Computed values

Task: estimate the rVV10 result for He (space group Fm-3m).
Answer: calculated minimum direct band gap 18.06 eV

Task: estimate the DFT (r2SCAN) result for beta-GaS (space group P63/mmc, no. 194).
Answer: temperature coefficient of the conduction band edge at 300 K (fixed lattice) -0.34 meV/K, conduction band edge shift due to zero-point motion in a fixed cell -67 meV and CBM renormalization at 300 K without thermal expansion -136 meV

Task: estimate the r2SCAN+rVV10 result for melt-quenched amorphous Te66Se21As13.
Answer: density ρ 5.395 g/cm^3, mean coordination number (MCN) 2.290, avg. bond length 2.691 angstrom and ΔE_form 0.087 eV/atom

Task: estimate the DFT (r2SCAN) result for Cu2Pd3Sr (space group P6/mmm, no. 191).
Answer: avg. Bader charge (Sr) 1.43 e, avg. Bader charge (Pd) -0.49 e and avg. Bader charge (Cu) 0.03 e

Task: estimate the DFT (r2SCAN) result for F6FrHgRb2 (space group P21/c, no. 14).
Answer: avg. Bader charge (Fr) 0.95 e, avg. Bader charge (Rb) 0.91 e, avg. Bader charge (Hg) 1.59 e and avg. Bader charge (F) -0.73 e

Q: What does r2SCAN+rVV10 give for Cl6CsNaNp (space group P-31c, no. 163)?
A: The E_hull is 41 meV per atom, the crystal binding energy relative to isolated atoms is 3.89 eV/atom, the density ρ is 3.13 g/cm^3 and the formation energy E_f calculated with spin–orbit coupling (SOC) is -2.251 eV/atom.

Q: What does DFT (PBEsol) give for O2S2SnSr2 (space group C2/m, no. 12)?
A: The compression modulus is 65 GPa.

Q: What does PBE0 give for HgMgTe4Zn2 (space group P3m1, no. 156) (-3% biaxial strain in the (0001) plane, other dimensions held)?
A: The calculated VBM–CBM gap is 2.1 eV.

Task: estimate the DFT (r2SCAN) result for BeHgSe2 (space group I-42d, no. 122) (at 300 K).
Answer: median mean free path of heat-carrying phonons 64 nm, median velocity of the phonons responsible for heat conduction 1.7 km/s and median phonon scattering time for heat-carrying modes 25 ps

Q: What does r2SCAN with HSE06 band edges give for silicon on the tin site (Si_Sn) in Cd2P4SiSn (space group I-4, no. 82) (in the growth that favours it most)?
A: The defect formation energy ΔHD,q (q = +2, EF = EV) is 0.72 eV and the defect formation energy ΔHD,q (q = 0, EF = EV) is 0.18 eV.

Q: What does PET-OMat-S (machine-learned potential) give for H2SeTeY2 (space group P-6m2, no. 187)?
A: The C44 is 61.52 GPa, the ν_VRH is 0.203, the aggregate compressional wave velocity VP is 5.064 km/s, the transverse wave speed cT in a polycrystalline solid is 3.092 km/s and the Debye temperature derived from elastic moduli is 387.2 K.

Task: estimate the DFT (r2SCAN) result for Mo2NbVW4 (space group P-4m2, no. 115).
Answer: compression modulus 275 GPa

Q: What does DFT (r2SCAN) give for CsI3Sr (space group Pnma, no. 62)?
A: The rigidity modulus is 6 GPa and the tensile modulus is 15 GPa.

Task: estimate the DFT (PBEsol) result for Ag2HSeI (space group P21/m).
Answer: harmonic mean of the directional hole effective masses 0.291 m_0, modulus of rigidity (Hill average) 7.92 GPa, isotropic Young's modulus in the Voigt–Reuss–Hill (VRH) scheme 20.84 GPa, ν_VRH 0.316 and aggregate compressional wave velocity VP 2.216 km/s

Task: estimate the r2SCAN+rVV10 result for C8H8N18O8 (space group P-1, no. 2).
Answer: C45 1.9 GPa, C46 -1.8 GPa and C56 0.7 GPa

Q: What does DFT (r2SCAN) give for a neutral B vacancy in Ca2CoRu3B4 (space group P-4m2) (site 2g at 0 0.5 0.94, B-rich)?
A: The formation enthalpy is 2.3 eV.